r²SCAN+rVV10 gives NbCu2CsTe4 (Pna21) a m_h* (∥ a) of 0.59 m_0, a hole effective mass along the c axis of 0.83 m_0 and a hole eff. mass (b direction) of 1.9 m_0.
DFT (r2SCAN) predicts that BaRb2P2O6 (C2/m) has a hole effective mass along the c axis of 1.1 m_0, a hole eff. mass (b direction) of 1.9 m_0 and an effective hole mass m_h along the reciprocal axis a* of 9.7 m_0.
r²SCAN+U gives RhCoY2O6 (P21/c) a m_h* (13° from c*) of 2.9 m_0, a hole eff. mass (b direction) of 3.8 m_0 and an effective mass of holes at 13° to the a-axis of 4.8 m_0.
r²SCAN+rVV10 predicts that RbICl6 (C2/c) has a hole effective mass at 12° from [101] of 1.3 m_0, a hole effective mass at 12° from [10−1] of 2.0 m_0 and a hole eff. mass (b direction) of 2.4 m_0.
r²SCAN+rVV10 gives Ge2S3Br2 (P-1) a hole effective mass at 6° from [011] of 4.2 m_0, a hole effective mass at 22° from [1−10] of 9.5 m_0 and a hole effective mass at 17° from [11−1] of 14 m_0.
r²SCAN+U+rVV10 predicts that MnRb2Br2Cl2 (Immm) has a hole eff. mass (b direction) of 0.80 m_0, a m_h* (∥ a) of 1.6 m_0 and a hole effective mass along the c axis of 21 m_0.
DFT (r2SCAN) predicts that Ruddlesden-Popper HfSr2O4 (I4/mmm) has a valence-band hole effective mass within the ab plane of 2.7 m_0 and a hole effective mass along the c axis of 1.1 m_0.
r²SCAN+rVV10 gives Na2CeYSe4 (P2/m) a hole eff. mass (b direction) of 20 m_0.
DFT (r2SCAN) predicts that LuHSe (P-6m2) has a valence-band hole effective mass within the ab plane of 0.16 m_0 and a hole effective mass along the c axis of 0.91 m_0.
r²SCAN+rVV10 predicts that C7H6BNO2 (Fdd2) has a hole effective mass along the c axis of 26 m_0 and a m_h* (∥ a) of 44 m_0.
r²SCAN+U gives Ba5Co5O13Cl (C2/m) a hole eff. mass (b direction) of 9.5 m_0 and a m_h* (∥ a) of 18 m_0.
r²SCAN+U gives SnNiAc2O6 (P21/c) an effective mass of holes along c* of 0.75 m_0, a m_h* (∥ a) of 1.4 m_0 and a hole eff. mass (b direction) of 1.4 m_0.